First-principles data

r²SCAN+rVV10 with HSE06 band edges run on Fm-3m ZrO2(110) on F-43m AlAs(110) finished: band offset VBM(ZrO2) − VBM(AlAs) = -3.15 eV, band offset CBM(ZrO2) − CBM(AlAs) = -0.131 eV
r²SCAN+rVV10 with HSE06 band edges run on Pnna SnWO4(010) on R-3 ZnSnF6(01-12) finished: band offset VBM(SnWO4) − VBM(ZnSnF6) = 4.49 eV, band offset CBM(SnWO4) − CBM(ZnSnF6) = -0.06 eV
r²SCAN+rVV10 run on film of tetragonal silver indium sulfide (110) on tetragonal zinc silicon arsenide (110) (remark: not checked against measurements) finished: band offset VBM(AgInS2) − VBM(ZnSiAs2) = -0.62 eV, band offset CBM(AgInS2) − CBM(ZnSiAs2) = -1.16 eV
r²SCAN+rVV10 with HSE06 band edges run on film of cubic magnesium ditelluride (110) on cubic indium phosphide (110) finished: band offset VBM(MgTe2) − VBM(InP) = -0.01 eV, band offset CBM(MgTe2) − CBM(InP) = 0.35 eV
r²SCAN+rVV10 with HSE06 band edges run on film of cubic indium antimonide (110) on palmierite-type barium orthovanadate (01-12) finished: band offset VBM(InSb) − VBM(Ba3V2O8) = 3.49 eV, band offset CBM(InSb) − CBM(Ba3V2O8) = -1.76 eV
r²SCAN+rVV10 with HSE06 band edges run on film of tetragonal cadmium tin phosphide (110) on cubic zinc selenide (110) (remark: not checked against measurements) finished: band offset VBM(CdSnP2) − VBM(ZnSe) = 0.58 eV, band offset CBM(CdSnP2) − CBM(ZnSe) = -0.57 eV
r²SCAN+rVV10 with dielectric-dependent hybrid r²SCAN band edges run on film of tetragonal copper indium sulfide (110) on tetragonal AlInP2 (112) [zincblende (110)], fit 2 (remark: not checked against measurements) finished: band offset VBM(CuInS2) − VBM(AlInP2) = 0.29 eV, band offset CBM(CuInS2) − CBM(AlInP2) = -0.92 eV
r²SCAN+rVV10 with HSE06 band edges run on film of rhombohedral alumina (0001) on rhombohedral RbHoS2 (0001) (remark: 4f levels left out) finished: band offset VBM(Al2O3) − VBM(RbHoS2) = -2.63 eV, band offset CBM(Al2O3) − CBM(RbHoS2) = 2.41 eV